DFT results

We ran r²SCAN on a neutral Ta monovacancy in TaAl₃Sr₃Si₂O₁₄ [P321] (Ta-rich regime) and found that its formation energy is 17.00 eV. When Cr₃Ti₃Si₅ [C2/m] is calculated with r²SCAN, the d ln M/d ln V is 12.1 and the bulk modulus is 139 GPa. We ran r²SCAN on KEuN₄H₈ [C2/c] and found that its N–H nearest-neighbor distance is 1.02 Å, its Eu–N nearest-neighbor distance is 2.42 Å and its K–N nearest-neighbor distance is 2.85 Å. We ran HSE06 on a Ga-on-Cu antisite defect in ordered CuGa₀.₅Al₀.₅O₂ [P3̄m1] (remark: further charges may be stable) and found that its (2+/+) double donor level above the valence band is 0.41 eV, its (2+/+) double donor level below the conduction band is 2.47 eV, its (+/0) donor level above the valence band is 1.20 eV and its (+/0) donor level below the conduction band is 1.68 eV. When α-cadmium sulphate is calculated with PET-OMAD-S (machine-learned potential) (remark: without LO-TO splitting), the maximum zone-center phonon frequency (no LO-TO splitting) is 1107 cm⁻¹. We ran r²SCAN on SrZn2Ga2 [I4/mmm] and found that its ρλ figure of merit along the worst transport axis is 14.0 ×10⁻¹⁶ Ω m². When AgGeIO6 [P-31c] is calculated with r²SCAN, the theoretical direct gap E_g^dir is 0.70 eV and the theoretical E_g^SOC is 0.65 eV. When InRu₅Hf₂B₂ [P4/mbm] is calculated with r²SCAN, the ε′(633 nm) is 12 and the ε_2 at 633 nm is 16. We ran r²SCAN on ZrPtGa [P-62c] and found that its ⟨q_Bader⟩(Zr) is 1.76 e, its ⟨q_Bader⟩(Pt) is -1.87 e and its ⟨q_Bader⟩(Ga) is 0.11 e. When Ir₃RhLa₂Sb₄ [P4̄m2] is calculated with r²SCAN, the density ρ is 10.9 g/cm^3. We ran HSE06 on HfSc₂MgO₆ [R3] and found that its ε_∞ is 3.81, its optical refractive index is 1.95, its birefringence Δn is 0.054, its R (below E_g) is 0.104 and its electronic polarisability is 13.4 Å³ per formula unit. When AlGaTi [I4₁/amd] is calculated with r2SCAN+DMFT at 600 K with a fixed double counting, the magnetic-ion contribution to the states at the poorer edge of the DMFT gap (0 if there is no gap or a wide band sets it) is 0.00 %. We ran r2SCAN+rVV10 on CaAgNaBr₄ [Imma] and found that its Ag–Br nearest-neighbor distance is 2.65 Å, its Ca–Br nearest-neighbor distance is 2.86 Å and its Na–Br nearest-neighbor distance is 2.88 Å. When Li₆SeO₆ [R3̄] is calculated with r²SCAN, the hull distance is 4 meV per atom, the energy of cohesion is 4.02 eV per atom and the density ρ is 3.14 g/cm^3. When TaHfCrO₆ [P4₂nm] (temp. 300 K) is calculated with r2SCAN+U, the cubic anharmonic force as a percentage of the harmonic force at classical thermal displacements is 14, the 100 × τ_4ph⁻¹/τ_total⁻¹ for heat-carrying modes is 6 and the wave-like tunneling share of κ_L in percent is 4. When wüstite (iron(II) oxide) is calculated with vdW-DF2 (remark: in its own antiferromagnetic order), the total magnetic moment per atom is 0.00 μB per atom. When Ga₂RhZr [Cmcm] is calculated with r²SCAN, the unscreened plasma energy of the conduction electrons is 4.18 eV, the minimum unscreened ħω_p over polarizations is 3.19 eV, the energy of the lowest plasmon mode is 16.96 eV, the opaque-surface solar absorptance α_sol is 45 %, the T_lum (film thickness 10 nm) is 27 % and the width of the energy range where the principal components of Re ε differ in sign is 0.00 eV. When Y2Co2Sn [Cmmm] is calculated with r²SCAN, the 44 component of the elastic stiffness tensor in Voigt notation is 47.4 GPa, the 55 component of the elastic stiffness tensor in Voigt notation is 42.4 GPa and the 66 component of the elastic stiffness tensor in Voigt notation is 57.8 GPa. When MnNa₂N₂ [Ibam] (double counting: following, bands: r2scan, kelvin: 600) is calculated with r2SCAN+DMFT at 600 K, the magnetic-ion contribution to the states at the poorer edge of the DMFT gap (0 if there is no gap or a wide band sets it) is 0.00 %. We ran r2SCAN+SOC on ZnLuLi [P6̄2m] and found that its density of states N(E) averaged over approximately E_F ± 0.4 eV is 0.725 states/eV per atom. We ran r2SCAN+D3(BJ) on ordered Ge₀.₅Si₀.₅O₂ [Cc] and found that its formation energy per atom is -2.37 eV per atom. When the 121Sb Mössbauer spectrum of Cs2PdSb2 [Cmcm] is calculated with r2SCAN+rVV10, the isomer shift at Sb nuclei (InSb standard) is 0.02 mm/s, the nuclear quadrupole coupling constant of antimony is -9.88 mm/s, the principal component of the electric field gradient at the antimony site is 22.5 ×10²¹ V/m² and the quadrupole asymmetry parameter for antimony is 0.08. When MgCu₃Rb₂F₁₂ [R3̄m] is calculated with HSE06, the theoretical band gap is 0.00 eV. When ordered Ni₃As₀.₅P₀.₅ [Amm2] is calculated with r²SCAN, the ⟨V_Bader⟩(Ni) is 10.3 Å³, the ⟨V_Bader⟩(As) is 13.9 Å³ and the ⟨V_Bader⟩(P) is 12.6 Å³. We ran r2SCAN+rVV10 with HSE06 band edges on a Li-on-Sr substitution in Zn₂SrSb₂ [P3̄m1] (in the growth environment that most promotes this defect) and found that its E_f(q = 0, E_F = E_VBM) is 0.36 eV and its E_f(q = -1, E_F = E_VBM) is 0.38 eV. We ran r²SCAN on Al₂Mn (010) [Cmcm] (Al termination above Mn) and found that its sphere-integrated magnetisation of the outermost manganese atoms is 3.34 μB. We ran PET-MAD-S 1.6 (machine-learned potential) on Cu₂YLaSi₂ [P3̄m1] and found that its average volume per atom is 20.1 Å³ per atom. When Zn₅MnZr₆ [Immm] is calculated with GGA-PBEsol, the formation energy per atom is -0.26 eV per atom. We ran r2SCAN+rVV10 on UTl₅S₅ [C2/m] and found that its spacing between the uppermost valence band and the next one of like spin is 0.02 eV. When ordered Hf₀.₂₅Zr₀.₇₅PtPd₂ [I4/mmm] is calculated with PET-OMAD-S (machine-learned potential), the polycrystalline shear modulus in the Voigt-Reuss-Hill approximation is 93.50 GPa, the polycrystalline Young's modulus (Hill) is 241.5 GPa, the highest zone-center phonon frequency of the computed cell is 193.5 cm⁻¹, the enthalpy of mixing ΔH_mix from the P4/mmm end members HfPtPd₂ and ZrPtPd₂ is -0.383 meV per atom, the isotropic Poisson ratio (VRH) is 0.291 and the speed of sound (longitudinal, polycrystalline) is 4.798 km/s. When hole-type charge carriers in ZnPd₅Se [P4/mmm] is calculated with HSE06 with spin–orbit coupling, the highest power factor normalised by the relaxation time at 300 K is 3.3 ×10¹⁰ W/(m K² s), the highest power factor normalised by the relaxation time at 600 K is 13 ×10¹⁰ W/(m K² s) and the highest power factor normalised by the relaxation time at 900 K is 28 ×10¹⁰ W/(m K² s). We ran r2SCAN and r2SCAN+rVV10 on MgCaBaP₂ [Cmc2₁] (remark: signs depend on the cell's orientation) and found that its linear electro-optic coefficient r33 is 4.42 pm/V, its linear electro-optic coefficient r42 is -1.25 pm/V, its linear electro-optic coefficient r23 is -1.03 pm/V, its linear electro-optic coefficient r13 is -0.89 pm/V and its linear electro-optic coefficient r51 is -0.16 pm/V.